Calculated properties

| Formula | Symmetry | System | Theory | ΔE_f [eV atom⁻¹] |
|---|---|---|---|---|
| Ca0.754Mg0.246S | Fm-3m | random alloy | DFT-r2SCAN | -2.24 |
| Zr3Cu2 | I4/mmm | - | DFT-r2SCAN | -0.08 |